| Formula | Space group | Method | Result |
|---|---|---|---|
| Ba2 O6 Ta1 Tb1 | #225 | DFT (r2SCAN) | unit cell volume 610.8 Å³; number of formula units Z 4 |
| akimotoite (MgSiO3) | R-3 | MACE-MPA-0 (machine-learned potential) | unit cell volume (hexagonal axes) 271.3 Å³; number of formula units Z 6; volume per atom 9.045 Å³ |